1. monoclinic NbWGe4 (space group C2/m): MACE-MPA-0 (machine-learned potential) cell volume V 192.0 Å³, number of atoms in the cell 12
2. tetragonal Co2Al2S5 (space group I-4m2): r2SCAN+rVV10 cell volume V 2500 Å³, number of atoms in the cell 144
3. tetragonal ZrSc7As4 (space group I-42m): PET-OMat-S (machine-learned potential) cell volume V (24 atoms) 484.7 Å³
4. rhombohedral perovskite praseodymium aluminate: DFT (r2SCAN) cell volume V (hexagonal axes) 321.6 Å³, number of atoms in the cell 30, volume per atom 10.72 Å³
5. hexagonal HfMoPb2S4 (space group P-6m2): rev-vdW-DF2 cell volume V 180.2 Å³, number of formula units Z 1
6. hexagonal Ca2CuCd2P3 (space group P63/mmc): r2SCAN+rVV10 cell volume V 327.7 Å³, number of formula units Z 2
7. orthorhombic RbSn3As3 (space group Pnma): r2SCAN+rVV10 cell volume V 838.6 Å³, number of formula units Z 4
8. tetragonal Sr2HfNbO6 (space group P4/mmm): DFT (PBE) cell volume V 138.0 Å³, number of atoms in the cell 10, volume per atom 13.80 Å³
9. KNa2Au3As2 (space group R-3m): LAK cell volume V (hexagonal axes, 24 atoms) 623.0 Å³
10. monoclinic Tb2FeSi2 (space group C2/m): DFT (r2SCAN) cell volume V 391.2 Å³, number of formula units Z 4
11. B3P2As (space group P3m1): DFT (r2SCAN) cell volume V (Z = 1) 73.89 Å³, volume per atom 12.31 Å³
12. monoclinic Sc5Al2P7 (space group C2/m): DFT (r2SCAN) cell volume V 509.4 Å³, number of atoms in the cell 28
13. C15 TiCo2 (space group Fd-3m): PET-OMat-S (machine-learned potential) cell volume V (Z = 8) 293.6 Å³
14. monoclinic MgAgCl3 (space group P21/m): DFT (PBEsol) cell volume V (Z = 2) 229.6 Å³
15. Cu6CoO8 (space group Fm-3m): r2SCAN+U cell volume V 728.4 Å³, number of formula units Z 4, volume per atom 12.14 Å³
16. Cu4O4TeS (space group P4/mmm): r2SCAN+rVV10 cell volume V 130.8 Å³, number of atoms in the cell 10, volume per atom 13.08 Å³